Computed values

At the r2SCAN level, Sr₄CaO₅ (No. 87) shows a hole Fröhlich coupling constant of 4.50, a polaron binding energy for holes of 277 meV, a hole-polaron mass m_pol of 5.2 mₑ and a mean energy of the longitudinal polar phonons of 58 meV.

At the HSE06 level, C_N in Sr₃P₆O₆N₈ (No. 147) (site 2d at 1/3 2/3 0.58) (remark: further charges may be stable) shows an acceptor ionization energy (0/-1) of 1.21 eV and a (0/-1) defect level below the bottom of the conduction band of 4.80 eV.

At the PBEsol level, RuCoNiAl₃ (No. 156) shows a bulk resistivity at room temperature of 9 μΩ cm.

At the r2SCAN level, CaRuO₄ (No. 141) shows a percent change in lattice parameter a per 1% change in volume of 0.40 and a % change in c per 1% change in cell volume of 0.21.